PET-OMAD-S (machine-learned potential) gives In3AuBi4 [I-42m] a unit cell volume of 580.7 Å³, a number of formula units Z of 2 and a volume per atom of 36.29 Å³. r2SCAN+SOC predicts that rhombohedral SnGe$_{5}$Si$_{2}$ [R3m, #160] has a unit cell volume (hexagonal axes, 24 atoms) of 565.0 Å³. r2SCAN meta-GGA predicts that Ti2Au3Zn3 [R3m] has a unit cell volume (hexagonal axes) of 379.4 Å³ and a number of formula units Z of 3. MS2 predicts that Ca2Cu3Si [R-3m] has a unit cell volume (hexagonal axes) of 304.4 Å³ and a number of atoms in the cell of 18. r2SCAN+rVV10 predicts that orthorhombic VI$_{2}$ [Pnma, #62] has a unit cell volume of 377.8 Å³ and a number of atoms in the cell of 12. HSE06 hybrid DFT gives tetragonal Mo$_{4}$CP [I422, #97] a unit cell volume of 153.0 Å³ and a number of atoms in the cell of 12. r2SCAN meta-GGA predicts that K2Ba2Ta3O10 [I4/mmm] has a unit cell volume of 479.4 Å³, a number of formula units Z of 2 and a volume per atom of 14.10 Å³. PET-OMat-S+D3(BJ) (machine-learned potential) gives rhombohedral GaS [R$\bar{3}$m, #166] a unit cell volume (hexagonal axes) of 257.5 Å³ and a number of formula units Z of 6. r2SCAN meta-GGA predicts that Ni4CuN [C2/c] has a unit cell volume of 242.2 Å³, a number of atoms in the cell of 24 and a volume per atom of 10.09 Å³. r2SCAN meta-GGA gives monoclinic Al$_{3}$ZnGeN$_{5}$ [P2$_{1}$, #4] a unit cell volume of 431.2 Å³, a number of atoms in the cell of 40 and a volume per atom of 10.78 Å³. HISS predicts that orthorhombic Sn$_{4}$Cu [Ccce, #68] has a unit cell volume of 474.6 Å³ and a number of atoms in the cell of 20. DFT (PBE) predicts that rhombohedral Mn$_{2}$OS [R$\bar{3}$m, #166] has a unit cell volume (hexagonal axes, 12 atoms) of 162.3 Å³ and a volume per atom of 13.52 Å³.